DFT results

| Formula | Symmetry | System | lab value | Theory | Calculated VBM–CBM gap [eV] |
|---|---|---|---|---|---|
| RbAg₂NbCl₈ | P-1, triclinic | - | - | r2SCAN+rVV10 | 0.40 |
| MgAgZn | P-6m2, hexagonal | - | - | LAK | 0.00 |
| C₁₇H₂₂B₁₀ | P-1, triclinic | under 0.5 GPa | - | PBE0 | 3.39 |
| Hg3HfTe2F6 | P-3m1 | - | - | HSE06 | 3.31 |
| In4AlSb5 | I-4m2 | +1.5% shear strain between [110] and [001] | - | HSE06 | 0.57 |
| gray tin (tin) | - | - | band gap 0.0 eV (α, 0 K) | r2SCAN0 | 0.52 |
| YCuAg3Zn2 | Fmm2 | - | - | r2SCAN+rVV10 | 0.00 |
| K₂Ba₂Bi₂WTeO₁₂ | P2/m, monoclinic | - | - | HSE06 | 1.58 |
| MgCdSSe | Cm, monoclinic | - | - | HSE06 | 2.60 |
| cubic BAs | F-43m | - | band gap 1.81 eV (cubic) | HSE06 | 1.82 |
| CaZn(AsO₄)F | C2/c, monoclinic | - | - | HSE06 | 5.33 |
| Y2InAl | Amm2 | on the lattice of Y2InSn | - | MS1 | 0.00 |
| VCrC2 | R-3m | - | - | r2SCAN | 0.00 |
| Ti₃B₂₀O₆N₂₀ | P1, triclinic | - | - | HSE06 | 1.88 |
| CuGaSiSe₄ | I-4, tetragonal | - | - | HSE06 | 2.64 |
| Ba₃NpS₆ | R-3c, rhombohedral | - | - | r2SCAN+rVV10 | 1.12 |
| Sc₄GaN₅ | C2/m, monoclinic | - | - | HISS | 2.04 |
| NaLiMgSe₂ | I-4m2, tetragonal | - | - | PBEsol | 1.77 |
| RbCuGaF₆ | P312, trigonal | - | - | PBEsol | 0.00 |
| LiO₂Br | P4₂/ncm, tetragonal | (001) in-plane biaxial strain of -1.2% | - | DD-RSH-CAM | 4.93 |
| PdCu3Au | Cm | - | - | r2SCAN | 0.00 |
| RuRhP | Pnma, orthorhombic | - | - | HSE06 | 0.00 |
| Cu₂CdSiTe₂S₂ | C2, monoclinic | - | - | HSE06 | 1.66 |
| ZrTi₂Al₅ | I4/mmm, tetragonal | - | - | r2SCAN | 0.00 |